Computed values

Formula & Symmetry & Functional & Remark & Result \\
\hline
stannite Cu2ZnGeSe4 & I-42m & PET-OMAD-S (machine-learned potential) & - & volume of the unit cell (16 atoms) 342.1 Å³ \\
rhombohedral Fe4PS7 & R3 & r²SCAN & - & cell volume V (hexagonal axes) 480.6 Å³; number of formula units Z 3; volume per atom 13.35 Å³ \\
rutile SnO2 & P42/mnm & LDA & - & cell volume V 70.50 Å³; number of formula units Z 2; volume per atom 11.75 Å³ \\
AgRhO2 & P63/mmc & r²SCAN+rVV10 & - & volume of the unit cell 100.7 Å³; number of formula units Z 2 \\
tetragonal Bi2NBr2F & P-4m2 & r²SCAN+rVV10 & - & cell volume (6 atoms) 128.0 Å³ \\
tetragonal strontium barium titanium nitride (SrBaTi2N4) & P4mm & r²SCAN & - & volume of the conventional unit cell 122.4 Å³; number of formula units Z 1 \\
hexagonal Nb-Al-Co compound NbAlCo & P63/mmc & HSE12 & doubtful: a missing or small moment may come from starting with too little spin, or none & cell volume V (6 atoms) 82.87 Å³; volume per atom 13.81 Å³ \\
tetragonal lanthanum ruthenium germanide (LaRuGe) & P4/nmm & r²SCAN & - & volume of the conventional unit cell 133.2 Å³; number of atoms in the cell 6; volume per atom 22.20 Å³ \\
tetragonal Al4PAsSb2 & P-4m2 & HSE & - & volume of the unit cell (8 atoms) 202.4 Å³ \\
cubic Ag-Au-In compound Ag3AuIn8 & Pm-3m & r²SCAN & - & volume of the unit cell (12 atoms) 288.6 Å³ \\
wurtzite BAs & P63mc & PET-OMat-S (machine-learned potential) & - & unit cell volume 56.01 Å³; number of formula units Z 2 \\
triclinic niobium iodide (NbI5) & P-1 & LAK & - & unit cell volume (12 atoms) 507.8 Å³; volume per atom 42.32 Å³ \\